First-principles data

| Compound | Symmetry | System | Method | Remark | Formation energy [eV] |
|---|---|---|---|---|---|
| Mg2HgZn2Te5 | Imm2 | neutral Te vacancy (next to 2 Hg and 2 Zn), 30-atom cell, from the pure elements | N12 | doubtful: it includes the strain energy of another functional's geometry | 1.51 |